Within r2SCAN+rVV10, La4Au3Sb8 in #115 is found to have an unscreened Drude plasma energy of 4.12 eV, a smallest principal Drude plasma energy ħω_p of 1.11 eV, a lowest plasmon frequency of 13.31 eV, a total solar absorptance of an opaque surface of 45 %, a light transmittance τv of a 10 nm layer of 25 % and a spectral extent of optical hyperbolicity of 0.00 eV. Ba2Zn6Sn3 in #189 was studied in DFT-r2SCAN, where its unscreened Drude plasma energy equals 2.63 eV, its smallest principal Drude plasma energy ħω_p equals 1.91 eV, its lowest plasmon frequency equals 11.31 eV, its interband threshold energy Eib equals 0.38 eV, its total solar absorptance of an opaque surface equals 46 % and its light transmittance τv of a 10 nm layer equals 15 %. Within DFT-r2SCAN, Mg3AgAu in #221 is found to have an unscreened Drude plasma energy of 6.85 eV, a lowest plasmon frequency of 8.30 eV, a plasmonic FOM (−Re ε/Im ε) at 633 nm of 2.5, a total solar absorptance of an opaque surface of 17 %, a light transmittance τv of a 10 nm layer of 32 % and an average interband contribution to Im(ε) in the 800–2500 nm range of 43. Within DFT-r2SCAN, ScMgNi4 in F-43m is found to have an unscreened Drude plasma energy of 3.92 eV, a lowest plasmon frequency of 9.18 eV, a plasmonic FOM (−Re ε/Im ε) at 633 nm of 0.73, a total solar absorptance of an opaque surface of 35 %, a light transmittance τv of a 10 nm layer of 30 % and an average interband contribution to Im(ε) in the 800–2500 nm range of 57. Within DFT-r2SCAN, CaMg6Zn2 in #123 is found to have an unscreened Drude plasma energy of 6.85 eV, a smallest principal Drude plasma energy ħω_p of 6.67 eV, a lowest plasmon frequency of 11.10 eV, a plasmonic FOM (−Re ε/Im ε) at 633 nm of 1.5, a total solar absorptance of an opaque surface of 16 % and a light transmittance τv of a 10 nm layer of 23 %. Within DFT-r2SCAN, Zr6ZnBi in #200 is found to have an unscreened Drude plasma energy of 3.26 eV, a lowest plasmon frequency of 16.20 eV, a plasmonic FOM (−Re ε/Im ε) at 633 nm of 0.31, a total solar absorptance of an opaque surface of 36 %, a light transmittance τv of a 10 nm layer of 23 % and an average interband contribution to Im(ε) in the 800–2500 nm range of 54. Within r2SCAN+rVV10, La3ZnO in #63 is found to have an unscreened Drude plasma energy of 2.93 eV, a smallest principal Drude plasma energy ħω_p of 2.62 eV, a lowest plasmon frequency of 11.95 eV, a plasmonic FOM (−Re ε/Im ε) at 633 nm of 0.68, a total solar absorptance of an opaque surface of 35 % and a light transmittance τv of a 10 nm layer of 30 %. Sr2RhPt3Ga4 in #115 was studied in DFT-r2SCAN, where its unscreened Drude plasma energy equals 4.08 eV, its smallest principal Drude plasma energy ħω_p equals 3.31 eV, its lowest plasmon frequency equals 12.93 eV, its plasmonic FOM (−Re ε/Im ε) at 633 nm equals 0.43, its total solar absorptance of an opaque surface equals 36 % and its light transmittance τv of a 10 nm layer equals 29 %.